Formula & Symmetry & Method & Result \\
\hline
Fe2Ga & I4/mcm & SOGGA & unit cell volume (Z = 4) 148.7 Å³ \\
MgCd$_{4}$S$_{4}$Se & R3m, rhombohedral & r2SCAN0+SOC & volume of the conventional unit cell (hexagonal axes) 757.1 Å³; number of atoms in the cell 30 \\
Bi$_{2}$Al$_{6}$Ti$_{15}$As & Fmmm, orthorhombic & HSE06 hybrid DFT & volume of the conventional unit cell (96 atoms) 1607 Å³; volume per atom 16.74 Å³ \\
Al$_{3}$Ga$_{2}$P$_{2}$Sb$_{3}$ & R3m, rhombohedral & GGA-PBEsol & unit-cell volume (hexagonal axes) 756.7 Å³; number of formula units Z 3 \\
Zn4Se3Cl2 & P21 & r2SCAN+rVV10 & conventional cell volume (18 atoms) 411.3 Å³ \\
SnZnMg & P6$_{3}$mc, hexagonal & r2SCAN meta-GGA & volume of the unit cell (6 atoms) 126.8 Å³ \\
CsHgAuSe2 & Cmme & r2SCAN+rVV10 & cell volume 611.8 Å³; number of atoms in the cell 20 \\
AlBN2 & P-4m2 & PET-OMAD-S (machine-learned potential) & cell volume V (Z = 1) 32.26 Å³ \\
Cu$_{4}$Pd & Immm, orthorhombic & HSEsol & unit cell volume (10 atoms) 121.5 Å³ \\
Ga$_{2}$Co$_{2}$Sc & I4/mmm, tetragonal & GGA-PBEsol & unit cell volume (Z = 2) 147.7 Å³ \\
Re$_{2}$CaGe$_{2}$ & I4/mmm, tetragonal & r2SCAN meta-GGA & volume of the conventional unit cell 181.7 Å³; number of atoms in the cell 10 \\
cobaltous sulfate & Pnma, orthorhombic & r2SCAN+U+rVV10 & unit cell volume (Z = 4) 269.5 Å³ \\